Gd-Mg-Au compound GdMgAu2 (space group Fm-3m) by DFT (PBE) → unit-cell volume (Z = 4) 343.5 Å³